DFT results

Crystal  Space group  Theory  Result
C$_8$H$_4$FN$_3$O$_3$  #2  r2SCAN+rVV10  volume of the conventional unit cell 374.7 Å³; number of atoms in the cell 38; volume per atom 9.860 Å³
Ta2In2CS2  R-3m  vdW-DF3-opt2  volume of the conventional unit cell (hexagonal axes, Z = 3) 400.5 Å³
PbCuSeF  P4/nmm  r2SCAN+D3(BJ)  volume of the conventional unit cell 144.5 Å³; number of formula units Z 2
WV  #227  PET-OMat-S (machine-learned potential)  volume of the conventional unit cell (Z = 8) 237.4 Å³; volume per atom 14.83 Å³
marcasite-type RuTe2  Pnnm  PET-OMat-S (machine-learned potential)  volume of the conventional unit cell 140.5 Å³; number of atoms in the cell 6
MnTi$_6$P$_2$  #189  PET-OMat-S (machine-learned potential)  volume of the conventional unit cell (Z = 1) 133.6 Å³; volume per atom 14.85 Å³
GaAsO4  C2221  LDA  volume of the conventional unit cell 326.3 Å³; number of atoms in the cell 24
Np$_2$Te$_3$  #62  r2SCAN+rVV10  volume of the conventional unit cell (20 atoms) 637.0 Å³; volume per atom 31.85 Å³
CuEuAs  #109  SevenNet-0 (machine-learned potential)  volume of the conventional unit cell (12 atoms) 258.7 Å³
Al$_2$CdO$_4$  #160  HSE06  volume of the conventional unit cell (hexagonal axes) 1767 Å³; number of atoms in the cell 168
BaSb$_2$Te$_2$S$_2$  #62  r2SCANh  volume of the conventional unit cell 877.2 Å³; number of formula units Z 4
Eu5Nb4O16(AsO4)  I41/a  r²SCAN  volume of the conventional unit cell 1534 Å³; number of formula units Z 4; volume per atom 12.78 Å³
SnHgAgCuS$_4$  #82  PBE0-1/3  volume of the conventional unit cell 367.3 Å³; number of formula units Z 2; volume per atom 22.96 Å³
Zn$_2$CuTa$_3$  #123  AM05  volume of the conventional unit cell (6 atoms) 90.81 Å³
Th2NBiS  I-4m2  r²SCAN  volume of the conventional unit cell (10 atoms) 254.0 Å³
Mg$_3$Bi$_2$Cl$_{12}$  #149  r2SCAN+rVV10  volume of the conventional unit cell 421.6 Å³; number of formula units Z 1